| crystal | symmetry | functional | remark | result |
|---|---|---|---|---|
| tetragonal FeNb2 | No. 140 | WC | - | density of states within about 0.2 eV of the Fermi level 1.078 states/eV per atom |
| CdTe(110)/LaIr5 interface | - | r²SCAN with HSE06 band edges | this method failed its lab check | electron barrier -0.08 eV; hole barrier 1.32 eV |